formula	symmetry	case	method	result
zinc-blende BeSe	F-43m	+4.5% shear strain between [001] and [110]	r2SCAN+rVV10	E_strain 7.648 meV atom⁻¹; tangential stress 3.182 GPa
ZrHf2Se4Te2	#164	under biaxial strain of +1% in the (0001) plane	r2SCAN+D3(BJ)	E_strain 1.745 meV atom⁻¹; mean in-plane stress (negative in compression) 1.135 GPa
Ni2PdLu3	#123	+2% biaxial strain in (100), no Poisson relaxation	MACE-MPA-0 (machine-learned potential)	E_strain 9.996 meV atom⁻¹; mean in-plane stress (negative in compression) 4.086 GPa
tungstenite (WS2)	#194	+2.25% uniaxial strain parallel to [11-20]	r2SCAN+D3(BJ)	E_strain 6.367 meV atom⁻¹; uniaxial tensile stress (negative in compression) 5.008 GPa
AlIrLu	#189	under biaxial strain of -3.6% in the (0001) plane	PET-OMAD-S (machine-learned potential)	E_strain 20.86 meV atom⁻¹; mean in-plane stress (negative in compression) -5.872 GPa
InAg2Au3	#187	applied [11-20]–[0001] shear of +2.25%	PET-OMAD-S (machine-learned potential)	E_strain 0.869 meV atom⁻¹; tangential stress 0.805 GPa